formula; functional; remark; result
CoSn gate on a-ZrO2; DFT-r2SCAN; a learned potential made the glass; "workfunction of the detached gate metal 4.319 eV; unrelaxed work of separation 0.384 J/m²"
crystalline Cu3Mo gate on a-HfO2, with 7 O/nm² at the interface; DFT-r2SCAN; a learned potential made the glass; "workfunction of the detached gate metal 5.503 eV; unrelaxed work of separation 2.953 J/m²"
Zr3Rh gate on a-Al2O3; DFT-r2SCAN; a learned potential made the glass; "workfunction of the detached gate metal 3.37 eV; unrelaxed work of separation 3.35 J/m²"
HfPt gate on a-ZrO2; DFT-r2SCAN; a learned potential made the glass; "workfunction of the detached gate metal 3.719 eV; unrelaxed work of separation 4.070 J/m²"
Ta3Zr gate on a-HfO2; DFT-r2SCAN; a learned potential made the glass; "workfunction of the detached gate metal 3.59 eV; unrelaxed work of separation 3.35 J/m²"
In3W gate on a-Al2O3; DFT-r2SCAN; a learned potential made the glass; "workfunction of the detached gate metal 4.031 eV; unrelaxed work of separation 0.433 J/m²"
crystalline V3AlN4 gate on a-Al2O3; DFT-r2SCAN; a learned potential made the glass; "workfunction of the detached gate metal 3.206 eV; unrelaxed work of separation 1.646 J/m²"
crystalline MoWC2 gate on a-Al2O3, with 2 O/nm² at the interface; DFT-r2SCAN; a learned potential made the glass; "workfunction of the detached gate metal 5.126 eV; unrelaxed work of separation 1.718 J/m²"
Rh gate on a-ZrO2; DFT-r2SCAN; a learned potential made the glass; "workfunction of the detached gate metal 4.783 eV; unrelaxed work of separation 1.791 J/m²"
AuMo on amorphous ZrO2; DFT-r2SCAN; a learned potential made the glass; "workfunction of the detached gate metal 4.48 eV; unrelaxed work of separation 1.35 J/m²"
largely disordered Lu3Pt gate on a-ZrO2, with 4.5 O/nm² at the interface; DFT-r2SCAN; a learned potential made the glass; workfunction of the detached gate metal 3.420 eV
Cr gate on a-HfSiO4; DFT-r2SCAN; a learned potential made the glass; "workfunction of the detached gate metal 3.985 eV; unrelaxed work of separation 1.827 J/m²"